compound; symmetry; theory; result
Al5 As4 Ga3 Sb4; Cm, #8; PET-MAD-S 1.6 (machine-learned potential); "volume of the conventional unit cell 845.5 Å³; number of formula units Z 2; volume per atom 26.42 Å³"
Ba1 Cd2 O4 Tl2; C2/m, #12; MS1; "volume of the conventional unit cell (18 atoms) 374.4 Å³; volume per atom 20.80 Å³"
Cd1 Mg1 S1 Se1; P3m1, #156; PBE; "volume of the conventional unit cell 105.9 Å³; number of formula units Z 1"
C1 Ga2 Hf6; P4/mmm, #123; PBEsol; "volume of the conventional unit cell 163.2 Å³; number of atoms in the cell 9"
Hg1 O4 S1; Pmn21, #31; PBE; volume of the conventional unit cell (Z = 2) 165.1 Å³
In2PBi; I-42d; r2SCAN; volume of the conventional unit cell (16 atoms) 502.8 Å³
Mn3 Rh2 Te8; C2/m, #12; r2SCAN+rVV10; volume of the conventional unit cell (26 atoms) 670.5 Å³
Cr1 Rh1; Amm2, #38; PBEsol; volume of the conventional unit cell (Z = 6) 149.7 Å³
Co1 O2 Se1 Sr1; P4/mmm, #123; PET-OMat-S (machine-learned potential); "volume of the conventional unit cell 81.70 Å³; number of formula units Z 1"
Cd1 Fe2 O4; R3m, #160; r2SCAN; "volume of the conventional unit cell (hexagonal axes) 493.5 Å³; number of formula units Z 6"
K1 N2 Na1 O6; R-3, #148; r2SCAN+rVV10; "volume of the conventional unit cell (hexagonal axes) 412.2 Å³; number of formula units Z 3"
Al3 Pt2; I4/mmm, #139; r2SCAN; "volume of the conventional unit cell 147.3 Å³; number of formula units Z 2"
Al1 Cr6 Ge1; Pm-3, #200; r2SCAN; volume of the conventional unit cell (8 atoms) 94.40 Å³
Ge1 In1 Rh2; P21/c, #14; r2SCAN+rVV10; "volume of the conventional unit cell 269.3 Å³; number of atoms in the cell 16"
Ag1 Hf1 S4 Y1; Imma, #74; PET-OMAD-S+D3(BJ) (machine-learned potential); "volume of the conventional unit cell (Z = 4) 610.1 Å³; volume per atom 21.79 Å³"
Zn4In3GaAs4Te4; Cm; r2SCAN+rVV10; volume of the conventional unit cell (32 atoms) 875.2 Å³